First-principles data

Ba2FeAs2 (Ibam) by r2SCAN+rVV10 => electrons per atom (filled shells, Ba 5p) 6.0, band centre from the Fermi level (filled shells, Ba 5p) -13.95 eV, electrons per atom (filled shells, Fe 3d) 6.6, band centre from the Fermi level (filled shells, Fe 3d) -3.32 eV, electrons per atom (filled shells, As 4s) 1.8, band centre from the Fermi level (filled shells, As 4s) -10.42 eV